| Compound | Symmetry | Theory | Result |
|---|---|---|---|
| Rb₃K₃SrI₈ | R3̄m, No. 166 | r2SCAN+rVV10 | mean phonon frequency (Rb) 69 cm-1; mean phonon frequency (K) 103 cm-1; mean phonon frequency (Sr) 104 cm-1; mean phonon frequency (I) 58 cm-1 |
| Mn3SiS2F6 | C2 | r2SCAN+U | mean phonon frequency (Mn) 154 cm-1; mean phonon frequency (Si) 554 cm-1; mean phonon frequency (S) 254 cm-1; mean phonon frequency (F) 348 cm-1 |
| manganese(II) hexafluoroarsenate | I4̄2d, No. 122 | r2SCAN+U | mean phonon frequency (Mn) 176 cm-1; mean phonon frequency (As) 347 cm-1; mean phonon frequency (F) 350 cm-1 |
| tristrontium diphosphide | I4̄2d, No. 122 | r2SCAN+rVV10 | mean phonon frequency (Sr) 110 cm-1; mean phonon frequency (P) 201 cm-1 |